At the vdW-DF-C09 level, In2Ga2Sn3 (P-1) shows a calculated band gap of 0.0 eV.

At the r2SCAN level, ordered SiSe0.5S1.5 (C2) shows a hole mass (harmonic mean over directions) of 1.250 m_e, a highest zone-centre vibration of the computed cell of 538.7 cm⁻¹ and an energy of mixing from SiS2 and SiSe2 in the I-42d structure of 5.728 meV/atom.

At the HSE06 level, a Ga_Sr center in Sr3GaN3 (P6_3/m) (remark: further charges may be stable) shows a transition level above valence band (+1/0) of 1.41 eV and a transition level below conduction band (+1/0) of 0.02 eV.

According to r2SCAN, the (10-10) facet of Nb6FeAs2 (P-62m) (12.2-Å-thick slab) has a mean distance to the nearest neighbour of 2.565 Å, a distance between the film's outermost nuclei of 10.37 Å and a shortest distance between two atoms of 2.353 Å.

At the r2SCAN level, HfTi3Fe4 (P4/mmm) shows an absorption of a small sphere in water (400 to 700 nm) of 6.8 μm²/μm³ and an absorption of a small sphere in water (700 to 1350 nm) of 2.7 μm²/μm³.

At the HSE06 + spin-orbit coupling level, p-type conduction in PbC4NH5S2 (P-1) shows a Seebeck coefficient at 900 K (doping 1e+18 per cm³) of 712 μV/K, a Seebeck coefficient at 900 K (doping 1e+19 per cm³) of 514 μV/K, a Seebeck coefficient at 900 K (doping 1e+20 per cm³) of 316 μV/K and a Seebeck coefficient at 900 K (doping 1e+21 per cm³) of 119 μV/K.

At the r2SCAN level, ZrPdAu2 (Pmmn) shows a colour CIELAB (L*) of 73, a colour CIELAB (a*) of 2, a colour CIELAB (b*) of -3 and a colour CIELAB (C*) of 4.

At the r2SCAN level, the In_Ga–Se_As complex in zinc-blende GaAs shows a binding energy (positive if they attract) (In_Ga(0) + Se_As(+1) → In_Ga–Se_As(+1)) of 0.09 eV.

At the r2SCAN+rVV10 level, amorphous AlCaSiOx (Al:Ca:Si = 53:29:18) (remark: a learned potential made the glass) shows a density of 2.888 g/cm³, a Young's modulus of 91.270 GPa, a mean coordination of the cations of 4.763, a mean bond length of 1.990 Å and a formation energy of -3.243 eV/atom.

At the r2SCAN and r2SCAN+rVV10 level, Ba2AlSbSe5 (Cmc2_1) (remark: signs depend on the cell's orientation) shows an electrons' part of the Pockels coefficient (r51) of -0.72 pm/V, an electrons' part of the Pockels coefficient (r23) of -0.67 pm/V, an electrons' part of the Pockels coefficient (r33) of -0.70 pm/V, an electrons' part of the Pockels coefficient (r13) of -0.56 pm/V and an electrons' part of the Pockels coefficient (r42) of -0.70 pm/V.

According to r2SCAN, Zr8Co7Bi8 (F-43m) has a calculated band gap of 0.0 eV.

According to r2SCAN, Sr3NbN3 (P6_3/m) has a mean electron effective mass of 2.90 m_e.

At the a fit to the RPA's screening (on r2SCAN's bands) level, La2Sn2O7 (Fd-3m) shows an inverse range of the screening of 1.41 Å⁻¹.

According to GLLB-SC, C7H3IN4 (P2_1) (at p = 1.5 GPa) (remark: doubtful) has a mean electron effective mass of 4.69 m_e.

According to r2SCAN, TiSi2O6 (C2/c) has an elastic constant (C11) of 199 GPa, an elastic constant (C12) of 70.8 GPa, an elastic constant (C13) of 54.5 GPa, an elastic constant (C22) of 202 GPa, an elastic constant (C23) of 74.8 GPa and an elastic constant (C33) of 229 GPa.

At the r2SCAN+rVV10 level, AuRuF6 (C2/m) shows an energy above hull of 57 meV/atom, a cohesive energy of 3.58 eV/atom, a density of 6.37 g/cm³ and a formation energy with spin-orbit coupling of -1.587 eV/atom.

According to r2SCAN, Ca2Ir2GaAl (Ibam) has a states at the Fermi level per eV per atom of its element (Ca 3d) of 0.27, a states at the Fermi level per eV per atom of its element (Ir 5d) of 0.36, a states at the Fermi level per eV per atom of its element (Ga 4s) of 0.058, a states at the Fermi level per eV per atom of its element (Ga 4p) of 0.31 and a states at the Fermi level per eV per atom of its element (Al 3p) of 0.24.

At the r2SCAN level, the (101) facet of alpha-cristobalite SiO2 (P4_12_12) (4.1-Å-thick slab) shows a mean distance to the nearest neighbour of 1.625 Å, a distance between the film's outermost nuclei of 2.340 Å and a shortest distance between two atoms of 1.606 Å.

At the r2SCAN+rVV10 with HSE06 band edges level, delafossite PtCoO2(0001) on cubic Rb3AuO(110) (remark: this method failed a lab check: a barrier's change between two metals on one substrate) shows an electron barrier of 0.800 eV and a hole barrier of 0.173 eV.

At the r2SCAN level, Pd2NiAl (Fm-3m) shows a mean Bader basin volume (Pd) of 18.1 Å³, a mean Bader basin volume (Ni) of 11.1 Å³ and a mean Bader basin volume (Al) of 6.1 Å³.

According to PBEsol, Mn4Fe2GaSn (Pmmm) has a formation energy of 0.1 eV/atom.

According to r2SCAN, Cu3Mn4S8 (Cm) has a states at the Fermi level per eV per atom of its element (Cu 3d) of 0.26, a states at the Fermi level per eV per atom of its element (Mn 3d) of 0.14 and a states at the Fermi level per eV per atom of its element (S 3p) of 0.25.

At the rMS-RPBEl level, TiAg (P-6m2) (1 + 1 superlattice) shows a calculated band gap of 0.0 eV.

At the HSE06 + spin-orbit coupling level, p-type conduction in C3H9Li2NO7S (P-1) (remark: The holes are so heavy that they may hop rather than move in bands, which the calculation assumes) shows a Seebeck coefficient at 300 K (doping 1e+18 per cm³) of 772 μV/K, a Seebeck coefficient at 300 K (doping 1e+19 per cm³) of 573 μV/K, a Seebeck coefficient at 300 K (doping 1e+20 per cm³) of 375 μV/K and a Seebeck coefficient at 300 K (doping 1e+21 per cm³) of 178 μV/K.